First-principles data

| crystal | symmetry | functional | cell volume per atom [Å^3/atom] |
|---|---|---|---|
| hexagonal titanium niobium aluminum carbide Ti$_{2}$NbAlC$_{2}$ | P6$_{3}$mc, No. 186 | DFT-PBEsol | 12.6 |